Simulation summary

## tetragonal Ni3AgIn4 (P4/mmm, tetragonal), P4/mmm order with 33% unlike pairs
AM05 results
N(E) within ~0.4 eV of E_F: 0.432 states/eV per atom
energy difference ΔE with respect to the Im-3m ordered configuration: -31.97 meV atom⁻¹